Calculated properties

Calculations on Ba7O4I6 in C2/m with r2SCAN+rVV10 yield a mass per unit volume of 4.87 g/cm^3, an E_compound − E_competing phases of 141 meV atom⁻¹ and a cohesive energy (E_coh) of 4.50 eV/atom.